Simulation summary

Calculations on Ti3Ag2NiGaAl2 in Amm2, #38 with HSE06 hybrid DFT yield a volume of the unit cell (Z = 2) of 279.8 Å³.